Calculated properties

| Compound | Symmetry | Functional | Result |
|---|---|---|---|
| AuPbAs | P3m1 | r²SCAN | volume of the unit cell (Z = 1) 73.40 Å³ |
| CBr₄N₂S₃ | Pna2₁, orthorhombic | optB88-vdW | volume of the conventional unit cell 953.8 Å³; number of formula units Z 4; volume per atom 23.85 Å³ |
| lanthanum(III) tungstate | C2/c, monoclinic | HSE06 | volume of the conventional unit cell 1043 Å³; number of atoms in the cell 68 |
| Al2TiO5 | Pnnm | rigid-ion Morse (force field) | unit cell volume 377.0 Å³; number of atoms in the cell 32 |